DFT results

crystal  symmetry  method  remark  mixing enthalpy with respect to P4/nmm ZrTiGe and P4/nmm ZrNbGe [meV atom⁻¹]
Zr4TiNb3Ge4  I-42m  r2SCAN+SOC  doubtful  -1.766